When Cs2PuCl4F2 in C2/m is calculated with r2SCAN+U, the distance to the convex hull is 28 meV/atom and the calculated density is 4.24 g/cm^3.
When C11H13N2O5PZn in P2_1 is calculated with r2SCAN+rVV10, the distance to the convex hull is 164 meV/atom, the E_coh is 4.88 eV/atom and the calculated density is 1.84 g/cm^3.
When ScVTe2O8 in P2_1/c is calculated with r2SCAN+rVV10, the distance to the convex hull is 0.0 meV/atom, the E_coh is 5.24 eV/atom, the calculated density is 4.87 g/cm^3 and the formation energy per atom including spin-orbit coupling is -2.149 eV/atom. Experiment gives ScVTe2O8 (P21/c) a density of 4.742 g/cm³ (calculated from unit cell).
When SrPb3Sn2Se6 in C2/m is calculated with r2SCAN+rVV10, the distance to the convex hull is 28 meV/atom, the E_coh is 3.73 eV/atom, the calculated density is 6.88 g/cm^3 and the formation energy per atom including spin-orbit coupling is -0.809 eV/atom.
We ran r2SCAN+rVV10 on K2YGaCl6 in R3 and found that its distance to the convex hull is 98 meV/atom, its E_coh is 3.86 eV/atom and its calculated density is 2.45 g/cm^3.
We ran r2SCAN+rVV10 on C10H8Cl2CuN2 in C2/c and found that its distance to the convex hull is 248 meV/atom, its E_coh is 5.00 eV/atom and its calculated density is 1.96 g/cm^3.
We ran r2SCAN+rVV10 on SrSnS3 in R-3 and found that its distance to the convex hull is 99 meV/atom, its E_coh is 4.17 eV/atom, its calculated density is 3.92 g/cm^3 and its formation energy per atom including spin-orbit coupling is -1.237 eV/atom.
When Sr2La2CuTi3O12 in P4/mmm is calculated with r²SCAN, the distance to the convex hull is 37 meV/atom, the E_coh is 6.41 eV/atom and the calculated density is 5.60 g/cm^3.
When ordered CuGa0.5Al0.5Se2 in I-4 is calculated with r²SCAN, the distance to the convex hull is 1 meV/atom, the E_coh is 3.70 eV/atom and the calculated density is 5.16 g/cm^3.
When Li2B2S7 in C2/c is calculated with r²SCAN, the distance to the convex hull is 55 meV/atom, the E_coh is 3.92 eV/atom and the calculated density is 2.05 g/cm^3.
We ran r²SCAN on La(SeO4)Cl in C2/m and found that its distance to the convex hull is 0.0 meV/atom, its E_coh is 4.68 eV/atom and its calculated density is 4.13 g/cm^3.
When MoNi14Al in P4/mmm is calculated with r²SCAN, the distance to the convex hull is 31 meV/atom, the E_coh is 4.74 eV/atom and the calculated density is 9.00 g/cm^3.
When C4H6O3 in P2_1/c is calculated with r2SCAN+rVV10, the distance to the convex hull is 227 meV/atom, the E_coh is 4.62 eV/atom and the calculated density is 1.58 g/cm^3.
When Ba2ErCu3O6 in P4/mmm is calculated with r2SCAN+U (remark: 4f levels left out), the distance to the convex hull is 0.0 meV/atom, the calculated density is 6.92 g/cm^3 and the μ_net without 4f moments is 0.00 μB per formula unit.
We ran r2SCAN+rVV10 on Cs2ZnZrS4 in Fddd and found that its distance to the convex hull is 69 meV/atom, its E_coh is 4.20 eV/atom and its calculated density is 3.56 g/cm^3.
We ran r²SCAN on La3OsO7 in Cmcm and found that its distance to the convex hull is 0.0 meV/atom, its E_coh is 6.61 eV/atom, its calculated density is 7.43 g/cm^3 and its formation energy per atom including spin-orbit coupling is -2.990 eV/atom.
When AlNpF6 in Fm-3m is calculated with r2SCAN+U, the distance to the convex hull is 113 meV/atom and the calculated density is 4.47 g/cm^3.
When HfZr2Au4Sn4 in I-42m is calculated with r²SCAN, the distance to the convex hull is 0.0 meV/atom, the E_coh is 4.53 eV/atom, the calculated density is 10.12 g/cm^3 and the formation energy per atom including spin-orbit coupling is -0.525 eV/atom.
When RbCuCoCl4 in P2_1/m is calculated with r2SCAN+U+rVV10, the distance to the convex hull is 62 meV/atom and the calculated density is 3.36 g/cm^3.
When Cs3ScSb2 in Ibam is calculated with r2SCAN+rVV10, the distance to the convex hull is 0.0 meV/atom, the E_coh is 2.81 eV/atom, the calculated density is 4.09 g/cm^3 and the formation energy per atom including spin-orbit coupling is -0.789 eV/atom.
When BaBi6O4(AsO4)4 in P-1 is calculated with r²SCAN, the distance to the convex hull is 0.0 meV/atom, the E_coh is 4.29 eV/atom, the calculated density is 7.18 g/cm^3 and the formation energy per atom including spin-orbit coupling is -1.478 eV/atom.
We ran r2SCAN+U on Zn2Fe3VO8 in C2/m and found that its distance to the convex hull is 0.0 meV/atom and its calculated density is 5.28 g/cm^3.
We ran r2SCAN+U on Sr3MnO5 in I4/mcm and found that its distance to the convex hull is 130 meV/atom and its calculated density is 4.97 g/cm^3.
When Li2BaS2 in I4/mmm is calculated with r²SCAN, the distance to the convex hull is 26 meV/atom, the E_coh is 4.07 eV/atom and the calculated density is 3.52 g/cm^3.